{"formula": "CaPd₃Si₂", "sg": "C2/m, monoclinic", "xc": "r2SCAN", "λ⟨ω²⟩ (r2SCAN) [meV²]": 169, "ω_log [meV]": 16.5}
{"formula": "Nb₂O₃ (niobium(III) oxide)", "sg": "C2/c, monoclinic", "xc": "r2SCAN", "λ⟨ω²⟩ (r2SCAN) [meV²]": 512, "Allen-Dynes logarithmic average frequency ωln calculated with the r2SCAN functional [meV]": 33.4}